Compound, Space group, Theory, Remark, Result, experiment
monoclinic Cu2BrCl3, C2/m, r2SCAN+rVV10, -, hull distance 8 meV per atom; cohesive energy of the solid 2.98 eV atom⁻¹; theoretical density 3.93 g/cm3, -
tetragonal ScNbSi2O8, I-4m2, r2SCAN, -, hull distance 44 meV per atom; cohesive energy of the solid 6.69 eV atom⁻¹; theoretical density 4.29 g/cm3, -
rhombohedral SbSiTe3, R-3, r2SCAN+rVV10, -, hull distance 0.0 meV per atom; cohesive energy of the solid 3.16 eV atom⁻¹; theoretical density 5.46 g/cm3; ΔE_f with SOC -0.129 eV atom⁻¹, -
Hf2Pt2InBi, I-42d, r2SCAN, -, hull distance 0.0 meV per atom; cohesive energy of the solid 5.68 eV atom⁻¹; theoretical density 13.48 g/cm3; ΔE_f with SOC -0.865 eV atom⁻¹, -
rhombohedral Y2MgSnO6 (yttrium magnesium tin oxide), R3, r2SCAN, -, hull distance 67 meV per atom; cohesive energy of the solid 6.09 eV atom⁻¹; theoretical density 5.53 g/cm3; ΔE_f with SOC -3.061 eV atom⁻¹, -
olivine-type NaLuGeO4, -, r2SCAN, -, hull distance 0.0 meV per atom; cohesive energy of the solid 5.62 eV atom⁻¹; theoretical density 5.96 g/cm3, -
C40H24CuN6O6, P-1, r2SCAN+rVV10, -, hull distance 427 meV per atom; cohesive energy of the solid 5.30 eV atom⁻¹; theoretical density 1.53 g/cm3, -
rhombohedral Na2TbInCl6 (sodium terbium indium chloride), R3, r2SCAN+rVV10, 4f levels left out, hull distance 38 meV per atom; theoretical density 3.21 g/cm3, -
monoclinic Rb2Nb2P2S11, P21/m, r2SCAN+rVV10, -, hull distance 0.0 meV per atom; cohesive energy of the solid 4.24 eV atom⁻¹; theoretical density 2.98 g/cm3, -
tinaksite (K2NaCa2TiSi7O19(OH)), -, r2SCAN, -, hull distance 0.0 meV per atom; cohesive energy of the solid 6.00 eV atom⁻¹; theoretical density 2.81 g/cm3, "density 2.85 g/cm³ (tinaksite, calculated from X-ray cell)"
triclinic C15H13Cl3N4O3S, P-1, r2SCAN+rVV10, -, hull distance 308 meV per atom; cohesive energy of the solid 4.83 eV atom⁻¹; theoretical density 1.63 g/cm3, -
monoclinic TiV2Cl6 (titanium vanadium chloride), C2/m, r2SCAN+U+rVV10, -, hull distance 1 meV per atom; theoretical density 3.04 g/cm3, -
monoclinic Mn3SnO8 (manganese tin oxide), P2, r2SCAN+U, -, hull distance 59 meV per atom; theoretical density 5.80 g/cm3; ΔE_f with SOC -1.811 eV atom⁻¹, -
monoclinic C4H12F10N2Th2, P21/c, r2SCAN+rVV10, -, hull distance 47 meV per atom; cohesive energy of the solid 4.86 eV atom⁻¹; theoretical density 4.49 g/cm3; ΔE_f with SOC -1.864 eV atom⁻¹, -
monoclinic NH4GdP4O12, C2/c, r2SCAN, -, hull distance 0.0 meV per atom; cohesive energy of the solid 5.14 eV atom⁻¹; theoretical density 3.38 g/cm3, -
orthorhombic NdErSe3 (neodymium erbium selenide), Cmcm, r2SCAN+rVV10, 4f levels left out, hull distance 0.0 meV per atom; theoretical density 6.97 g/cm3, -